Computed values

At the PET-OMat-S+D3(BJ) (machine-learned potential) level, In2Ga3N5 (space group R3m) shows a cell volume (hexagonal axes) of 395.4 Å³ and a number of formula units Z of 3.
At the r2SCAN level, TmSc3O6 (space group C2, no. 5) shows a cell volume of 1987 Å³ and a number of atoms in the cell of 160.
At the MACE-MPA-0 (machine-learned potential) level, Ga2AlBSb4 (space group P3m1, no. 156) shows a cell volume (8 atoms) of 214.4 Å³.
According to PBEsol, HfZr4C4N (space group I4/mmm) has a cell volume (20 atoms) of 249.4 Å³ and a volume per atom of 12.47 Å³.
At the r2SCAN level, CaMgCoSnS4 (space group P21/m) shows a cell volume of 696.0 Å³, a number of formula units Z of 4 and a volume per atom of 21.75 Å³.
According to MS2, Ti2Au2C (space group R-3m) has a cell volume (hexagonal axes, 15 atoms) of 216.4 Å³.
According to r2SCAN, Eu3ZnNb2O9 (space group P-3m1, no. 164) has a cell volume (Z = 1) of 192.6 Å³.
According to PBEsol, Mn3PtPdNi7 (space group Pmmm, no. 47) has a cell volume of 139.9 Å³ and a number of formula units Z of 1.